CuKS3Zr (Cmcm), K vacancy (VK) by HSE06 hybrid DFT → trap level E_t − E_v (0/-1) 0.01 eV, trap depth E_c − E_t (0/-1) 1.48 eV
boron nitride (BN) (F-43m), complex formed by B-site Mg and a B vacancy (MgB–VB) by r2SCAN meta-GGA (remark: Mg_B–v_B(+1) can rearrange into a lower defect; the host may rearrange around Mg_B–v_B(+1); Mg_B–v_B(0) can rearrange into a lower defect; Mg_B–v_B can rearrange into a lower defect) → trap level E_t − E_v (+1/0) -0.04 eV
LaO9Ta3 (Pnma), La-site Zr (ZrLa) by HSE06 hybrid DFT (remark: further charges may be stable) → trap level E_t − E_v (+1/0) 4.27 eV, trap depth E_c − E_t (+1/0) 0.02 eV
B1 magnesium oxide, Mg vacancy (VMg) by r2SCAN with HSE06 band edges (remark: further charges may be stable) → trap level E_t − E_v (-1/-2) 1.99 eV, trap depth E_c − E_t (-1/-2) 4.55 eV
lapieite (CuNiS3Sb), S-site N (NS), 4a (0.21, 0.13, 0.91) by HSE06 hybrid DFT → trap level E_t − E_v (0/-1) 0.02 eV, trap depth E_c − E_t (0/-1) 1.40 eV
ordered PbZr0.5Ti0.5O3 (R3m), Pb-site Mo (MoPb), 3a (0, 0, 0) by DD-RSH-CAM → trap level E_t − E_v (+4/+3) 1.65 eV, trap depth E_c − E_t (+4/+3) 2.71 eV
OsTe2 (Pnnm), Te vacancy by r2SCAN with HSE06 band edges (remark: further charges may be stable) → trap level E_t − E_v (0/-1) 0.03 eV, trap depth E_c − E_t (0/-1) 1.10 eV, trap level E_t − E_v (-1/-2) 0.96 eV, trap depth E_c − E_t (-1/-2) 0.17 eV
baddeleyite (zirconia), complex formed by O-site N and an O vacancy (NO–VO) by HSE06 hybrid DFT (remark: the host may rearrange around N_O–v_O(+7); N_O–v_O(+7) may not be converged; N_O–v_O(+6) may not be converged) → trap level E_t − E_v (+7/+6) 0.64 eV, trap depth E_c − E_t (+7/+6) 4.57 eV
Ca4TiN4 (P-1), Li on Ca's site, site 2i at 0.26 0.77 0.52 by HSE06 hybrid DFT (remark: further charges may be stable) → trap level E_t − E_v (+1/-1) 0.43 eV, trap depth E_c − E_t (+1/-1) 2.05 eV
Ca2TiSnSi2O10 (P-1), La on Ca's site by HSE06 hybrid DFT (remark: further charges may be stable) → trap level E_t − E_v (+1/0) 3.99 eV, trap depth E_c − E_t (+1/0) 1.05 eV
CdCu2SSnTe3 (Cm), Sn-site Co (CoSn) by r2SCAN+rVV10 with HSE06 band edges (remark: further charges may be stable) → trap level E_t − E_v (-1/-2) 0.60 eV, trap depth E_c − E_t (-1/-2) 0.12 eV
monoclinic gallium oxide, gallium–oxygen divacancy (VGa–VO) by HSE06 hybrid DFT (remark: a lower state of v_Ga–v_O(+2) may be missing; v_Ga–v_O can rearrange into a lower defect) → trap level E_t − E_v (+2/0) 1.17 eV, trap depth E_c − E_t (+2/0) 3.01 eV